First-principles data

compound	space group	system	functional	result
Ca$_{2}$LaNbO$_{6}$	R3	(0001)-plane biaxial strain: -1%	r2SCAN+rVV10	energy relative to the unstrained cell 2.291 meV/atom; mean in-plane stress, positive in tension -2.583 GPa
Hf$_{2}$Rh$_{2}$BiSb	Pm	-	HSE06	calculated least direct gap 1.35 eV; calculated band gap with spin-orbit coupling 1.29 eV; calculated least direct gap with spin-orbit coupling 1.29 eV
Sc2InAlN4	Pm	-	HSE06	formation energy -1.2 eV/atom
Cs$_{5}$Fe$_{3}$O$_{6}$	P2$_{1}$2$_{1}$2$_{1}$	-	r2SCAN+U	other spins edge below the valence band top 0.07 eV; other spins edge above the conduction band bottom 0.29 eV